{"formula": "trigonal CaI2(0001)/orthorhombic YF3(101)", "xc": "r2SCAN+rVV10 with HSE06 band edges", "valence band offset (CaI2 relative to YF3) [eV]": 3.98, "conduction band offset (CaI2 relative to YF3) [eV]": -2.05}
{"formula": "cesium dinitramide", "sg": "Pca21, #29", "case": "(010) facet, top layer O, then N, from the bulk band edges", "xc": "r²SCAN", "CBM depth below vacuum [eV]": 3.62}
{"formula": "Fe9O10", "sg": "P-1, #2", "xc": "r2SCAN+U+rVV10", "formation energy per atom [eV/atom]": -1.50}
{"formula": "C16H23N3O6", "sg": "P1", "xc": "r2SCAN+rVV10", "occupation n_2p per N atom": 3.5, "normalized first moment of the occupied N 2p projected density of states about the VBM [eV]": -5.53}
{"formula": "Au2InGa", "sg": "P21/m", "xc": "r²SCAN", "zz component of the In electric-field-gradient tensor in its principal axis system [×10²¹ V/m²]": 3.70, "EFG asymmetry (In)": 0.20, "abs(C_Q) for In [MHz]": 69.0, "highest ν_NQR(In) [MHz]": 11.5, "zz component of the Ga electric-field-gradient tensor in its principal axis system [×10²¹ V/m²]": 3.11, "EFG asymmetry (Ga)": 0.86}
{"formula": "Zn12Ag5La2", "sg": "R-3m, #166", "xc": "r²SCAN", "DOS at the Fermi level [per eV per atom]": 0.36}
{"formula": "Ca2Ir5InSi2", "sg": "P4/mbm", "xc": "r²SCAN", "abs(C_Q) for In [MHz]": 122, "highest ν_NQR(In) [MHz]": 20.3, "zz component of the Si electric-field-gradient tensor in its principal axis system [×10²¹ V/m²]": -1.73}
{"formula": "Mg2Sn3O8", "sg": "C2/m", "xc": "r²SCAN", "clamped-ion dielectric permittivity ε(∞)": 3.43, "ionic dielectric constant ε_ion": 5.56, "refractive index": 1.85, "Δn": 0.158, "below-gap reflectance": 0.089, "electronic dipole polarizability [Å³ per formula unit]": 17.3}
{"formula": "Co5NaS8", "sg": "C2/m, #12", "xc": "r²SCAN", "average Na Bader charge [e]": 0.88, "average Co Bader charge [e]": 0.80, "average S Bader charge [e]": -0.61}
{"formula": "LuAcTe3", "sg": "Cmcm, #63", "xc": "r²SCAN", "formation energy per atom [eV/atom]": -1.76}
{"formula": "Hf3TaRu4", "sg": "Im-3m", "xc": "r²SCAN", "net spin moment [μ_B/atom]": 0.00}
{"formula": "AlCu", "sg": "Pnma, #62", "case": "fixed AuAl cell", "xc": "r2SCAN-L", "DOS within ~0.2 eV of E_F [states/eV per atom]": 0.322}
{"formula": "Ca4H8N2", "sg": "C2/m, #12", "xc": "r²SCAN", "crystal density [g cm⁻³]": 1.99, "energy above the convex hull of competing phases [meV atom⁻¹]": 68, "cohesive energy per atom [eV/atom]": 3.27}
{"formula": "YIr2B2", "sg": "Fddd", "case": "(111) surface, ending in Y over B", "xc": "r²SCAN", "surface energy γ [J/m^2]": 1.67}
{"formula": "MgP3O9", "sg": "Cc, #9", "xc": "r²SCAN", "μ_0M_s [T]": 0.071}
{"formula": "zinc(II) oxide", "case": "nearest-neighbor N_O–Mg_Zn pair", "xc": "PBE0", "pair binding energy ((Mg_Zn–N_O)^{0} from Mg_Zn^{0} + N_O^{0}, positive = bound) [eV]": -0.17, "pair binding energy ((Mg_Zn–N_O)^{-} from Mg_Zn^{0} + N_O^{-}, positive = bound) [eV]": -0.34}
{"formula": "Ti4MoN5", "sg": "I4/mmm, #139", "xc": "GFN1-xTB (tight binding)", "remark": "without LO-TO splitting", "maximum zone-center phonon frequency (no LO-TO splitting) [cm-1]": 399}
{"formula": "Ti8GeBi2", "sg": "C2/m, #12", "xc": "r²SCAN", "net spin moment [μ_B/atom]": 0.09}
{"formula": "BaPdCuP2", "sg": "I-4m2", "xc": "r²SCAN", "zz component of the Ba electric-field-gradient tensor in its principal axis system [×10²¹ V/m²]": -0.20, "EFG asymmetry (Ba)": 0.00, "abs(C_Q) for Ba [MHz]": 1.12, "highest ν_NQR(Ba) [MHz]": 0.562, "zz component of the Cu electric-field-gradient tensor in its principal axis system [×10²¹ V/m²]": 1.19, "EFG asymmetry (Cu)": 0.00}
{"formula": "Al2LiH7", "sg": "C2/c, #15", "xc": "r²SCAN", "calculated band gap E_g [eV]": 3.77}
{"formula": "NiK3O2", "sg": "P41212, #92", "xc": "HSE", "calculated smallest direct gap [eV]": 3.10}
{"formula": "Co5FeSc2B2", "sg": "P4/mbm, #127", "xc": "r²SCAN", "zz component of the B electric-field-gradient tensor in its principal axis system [×10²¹ V/m²]": 0.14, "EFG asymmetry (B)": 0.27, "abs(C_Q) for B [MHz]": 0.137, "highest ν_NQR(B) [MHz]": 0.069}
{"formula": "CuTaW3Se2S6", "sg": "P63mc", "xc": "r2SCAN+rVV10", "crystal density [g cm⁻³]": 7.83, "energy above the convex hull of competing phases [meV atom⁻¹]": 32, "cohesive energy per atom [eV/atom]": 5.56}
{"formula": "CuPd3La2Sb4", "sg": "P-4m2, #115", "xc": "r²SCAN", "Drude plasma energy ħΩ_p [eV]": 3.44, "r.m.s. Fermi speed [×10⁵ m/s]": 5.35, "product of resistivity and mean free path [×10⁻¹⁶ Ω m²]": 24.1, "ħω_p,min [eV]": 3.01, "max. plasma freq. [eV]": 3.63, "ρλ along the most favorable axis [×10⁻¹⁶ Ω m²]": 21.8}